Task: estimate the r²SCAN result for K3ReO2(CN)4 (space group P-1).
Answer: elastic tensor component C$_{24}$ -5.9 GPa, elastic tensor component C$_{25}$ 4.2 GPa, elastic tensor component C$_{26}$ 3.7 GPa, elastic tensor component C$_{34}$ -4.4 GPa, elastic tensor component C$_{35}$ 1.0 GPa and elastic tensor component C$_{36}$ -0.1 GPa

Q: What does HSE give for In$_2$TiF$_8$ (space group C2/m)?
A: The calculated direct band gap is 3.09 eV and the calculated band-gap energy (incl. SOC) is 2.96 eV.

Task: estimate the HSE06 + SOC result for hole-type charge carriers in PMCA Cu$_2$ZnSnS$_4$.
Answer: Seebeck coefficient at 900 K and a carrier concentration of 1e+18 cm⁻³ 626 uV/K, Seebeck coefficient at 900 K and a carrier concentration of 1e+19 cm⁻³ 533 uV/K, Seebeck coefficient at 900 K and a carrier concentration of 1e+20 cm⁻³ 338 uV/K and Seebeck coefficient at 900 K and a carrier concentration of 1e+21 cm⁻³ 160 uV/K

Q: What does HSE give for GdYO$_3$ (space group Pnma)?
A: The calculated direct band gap is 6.16 eV.

Q: What does r2SCAN + SOC give for electron carriers in ZrTe$_5$ (space group Cm) (remark: The undoped crystal's own electrons and holes change the coefficient by 10 μV/K or more up to 10¹⁸ per cm³ at 300 K, up to 10¹⁹ at 600 K and up to 10²⁰ at 900 K, and the second set's often at heavier doping and lower temperature too. Those values, of which some even have their sign reversed, hang on the gap, and on giving electrons and holes the same relaxation time. r2SCAN usually makes a gap too narrow. HSE06 gives these bands a gap of 0.29 eV)?
A: The Seebeck coefficient at 300 K and a carrier concentration of 1e+18 cm⁻³ is -378 uV/K, the Seebeck coefficient at 300 K and a carrier concentration of 1e+19 cm⁻³ is -241 uV/K, the Seebeck coefficient at 300 K and a carrier concentration of 1e+20 cm⁻³ is -113 uV/K and the Seebeck coefficient at 300 K and a carrier concentration of 1e+21 cm⁻³ is -46 uV/K.

Q: What does LAK give for Cu2HgSnS4 (space group I-42m) (remark: doubtful: it includes the strain energy of another functional's geometry)?
A: The E$_{form}$ is -0.41 eV atom⁻¹.

Task: estimate the r2SCAN on a learned potential's paths result for Pd interstitial migration in hexagonal PdTe (path: the easiest).
Answer: diffusion barrier 0.35 eV

Q: What does HSE give for a complex of a C-on-O substitution and a Ti-on-Ga substitution (C$_\text{O}$–Ti$_\text{Ga}$) in monoclinic Ga$_2$O$_3$ (remark: the host may rearrange around C_O–Ti_Ga(+5); C_O–Ti_Ga(+5) may not be converged)?
A: The pairing energy (C$_\text{O}^{••••}$ + Ti$_\text{Ga}^{•}$ -> (C$_\text{O}$–Ti$_\text{Ga}$)$^{•••••}$, > 0 is attractive) is -1.74 eV.

Task: estimate the GGA-PBEsol result for Sn2Pb3Si3 (space group Amm2).
Answer: average DOS within approximately ±0.2 eV of the Fermi level 0.153 states/eV per atom

Task: estimate the r²SCAN result for YScAsSe (space group R3m).
Answer: Y 4d contribution to N(E$_F$) in states per eV per Y atom 1.23, Sc 3d contribution to N(E$_F$) in states per eV per Sc atom 0.82, As 4s contribution to N(E$_F$) in states per eV per As atom 0.004, As 4p contribution to N(E$_F$) in states per eV per As atom 0.062 and Se 4p contribution to N(E$_F$) in states per eV per Se atom 0.050

Q: What does HSE give for CaNi$_2$In$_2$ (space group I4/mmm) (remark: doubtful: it includes the strain energy of another functional's geometry)?
A: The E$_{form}$ is -0.20 eV atom⁻¹.

Task: estimate the HISS result for InSbSeTe2 (space group C2/m) (+3% uniaxial strain along [010], other dimensions held).
Answer: calculated E$_g$ 0.49 eV